Simulation summary

- Sn₂ScSr₃O₉ (P3̄m1, trigonal): r2SCAN energy above hull (E_hull) 61 meV/atom, atomization energy per atom 5.42 eV per atom, DOS at the Fermi level 0.33 per eV per atom, γ_band 11.7 mJ/(mol K²), ρ 5.63 g cm⁻³, E_form (SOC) -2.651 eV per atom
- Zn₅Ag₃ (Cmmm, orthorhombic): r2SCAN energy above hull (E_hull) 35 meV/atom, atomization energy per atom 2.01 eV per atom, DOS at the Fermi level 0.22 per eV per atom, γ_band 4.24 mJ/(mol K²), ρ 8.89 g cm⁻³
- Fe5Ir (P4/mmm): r2SCAN energy above hull (E_hull) 22 meV/atom, atomization energy per atom 5.17 eV per atom, DOS at the Fermi level 0.46 per eV per atom, γ_band 6.48 mJ/(mol K²), ρ 10.56 g cm⁻³, E_form (SOC) -0.098 eV per atom
- Sc₂C (Fd3̄m, cubic): r2SCAN energy above hull (E_hull) 0.0 meV/atom, atomization energy per atom 5.80 eV per atom, DOS at the Fermi level 0.55 per eV per atom, γ_band 3.87 mJ/(mol K²), ρ 3.19 g cm⁻³
- Mo₃W₂Ta₃ (Pmmm, orthorhombic): r2SCAN energy above hull (E_hull) 44 meV/atom, atomization energy per atom 7.22 eV per atom, DOS at the Fermi level 0.46 per eV per atom, γ_band 8.72 mJ/(mol K²), ρ 15.12 g cm⁻³, E_form (SOC) -0.138 eV per atom
- Au6SnSb (I4/mmm): r2SCAN energy above hull (E_hull) 75 meV/atom, atomization energy per atom 3.26 eV per atom, DOS at the Fermi level 0.19 per eV per atom, γ_band 3.60 mJ/(mol K²), ρ 15.13 g cm⁻³, E_form (SOC) 0.037 eV per atom
- NiCeGe₂ (Cmcm, orthorhombic): r2SCAN energy above hull (E_hull) 0.0 meV/atom, atomization energy per atom 4.87 eV per atom, DOS at the Fermi level 0.71 per eV per atom, γ_band 6.72 mJ/(mol K²), ρ 7.65 g cm⁻³ [lab value: Sommerfeld coefficient = 220 mJ/(mol K²)]
- Sn₂Pt₂AcLi (P3̄m1, trigonal): r2SCAN energy above hull (E_hull) 0.0 meV/atom, atomization energy per atom 4.75 eV per atom, DOS at the Fermi level 0.52 per eV per atom, γ_band 7.32 mJ/(mol K²), ρ 10.6 g cm⁻³, E_form (SOC) -0.899 eV per atom